Formula, Space group, Case, Method, Remark, Result
AlTe, P63/mmc, -, HSE06 hybrid DFT, -, theoretical VBM–CBM gap 1.47 eV
SrCaLa2Se4, No. 10, -, r2SCAN+rVV10, -, (ρλ)_max (worst transport axis) 28.1 ×10⁻¹⁶ Ω m²
barium vanadium sulfide, No. 62, -, HSE06 hybrid DFT, -, theoretical VBM–CBM gap 2.03 eV
SrLaRh2N2, P-4m2, "O substituting for N, 1 in 8", DFT (PBEsol), -, density of states within about 0.4 eV of the Fermi energy 0.429 states/eV per atom
β-magnesium sulfate, -, Mg_i, r2SCAN with HSE06 band edges, further charges may be stable, PL band width W(300 K) for hole capture by the 0 state 0.89 eV
cobalt triantimonide, No. 204, -, RPBE, -, C33 170 GPa; C44 47.7 GPa; C66 47.7 GPa
Al6C3N2, R-3m, -, r2SCAN meta-GGA, -, (s11 + s12) at T = 0 K 2.27 1/TPa; elastic compliance constant s13 at T = 0 K -0.33 1/TPa; elastic compliance constant s33 at T = 0 K 2.56 1/TPa
NbRu5Ga4, No. 123, -, r2SCAN meta-GGA, -, shear elastic modulus 105 GPa; Young's modulus 274 GPa; Poisson's ratio ν 0.30; mass density 10.4 g/cm³; bulk modulus (K) 229 GPa; elastic anisotropy index Aᵁ 0.02
Cr2AlSi3, No. 99, -, r2SCAN meta-GGA, -, (ρλ)_max (worst transport axis) 41.7 ×10⁻¹⁶ Ω m²; spin polarization of the current -98 %
Ca2LaTaO6, Pc, -, HSE06 hybrid DFT, -, volume 13.6 Å3/atom
Ba2TiPtO6, No. 225, -, r2SCAN meta-GGA, -, minimum optical phonon frequency ω_min at the Γ point (imaginary modes negative) 131.7 1/cm; mean phonon thermal conductivity κ_ph at a temperature of 300 K 7.480 W/(m·K); orientation-averaged phonon thermal conductivity at room temperature for isotopically pure material 7.515 W/(m·K)
AgO₅PSn, #15, "Dy substituting for Ag, in equilibrium with the phases into which the crystal would decompose", r2SCAN with HSE06 band edges, further charges may be stable, charge-state +2 formation energy (E_F at the VB maximum) -0.73 eV
Rb2U3O8(TeO3)2, P-1, electrons, r2SCAN+SOC, "The electrons are so heavy that they may hop rather than move in bands, which the calculation assumes", thermopower S with 1e+18 carriers/cm³ at room temperature -799 uV/K; thermopower S with 1e+19 carriers/cm³ at room temperature -601 uV/K; thermopower S with 1e+20 carriers/cm³ at room temperature -402 uV/K; thermopower S with 1e+21 carriers/cm³ at room temperature -207 uV/K
Na4NiTeO6, No. 2, -, r2SCAN+U, -, elastic stiffness C45 -6.3 GPa; elastic stiffness C46 0.7 GPa; elastic stiffness C56 4.2 GPa
La2IrAuC, No. 123, -, r2SCAN meta-GGA, -, La 5d PDOS per atom integrated over occupied states 2.0; occupied La 5d band centre relative to E_F -2.76 eV; La 4f PDOS per atom integrated over occupied states 0.2; occupied La 4f band centre relative to E_F -2.34 eV; Ir 5d PDOS per atom integrated over occupied states 7.6; occupied Ir 5d band centre relative to E_F -3.11 eV
Na2PdSe2, No. 36, at T = 300 K, r2SCAN meta-GGA, -, median group velocity of heat-carrying phonons along the direction of lowest thermal conductivity 1.2 km/s; median heat-carrier lifetime in the least thermally conductive direction 8.5 ps